DFT results

[r²SCAN with HSE06 band edges] LiBeN (P21/c, monoclinic), lithium-on-beryllium antisite defect, optimal growth conditions for forming the defect: formation energy with Fermi level at valence band top (charge 0) = 1.67 eV, formation energy with Fermi level at valence band top (charge -1) = 2.93 eV